Computed values

Formula; Symmetry; Method; Unit-cell volume (12 atoms) [Å³]
monoclinic Pb2SnSTe2; Cm; GGA-PBEsol; 358.1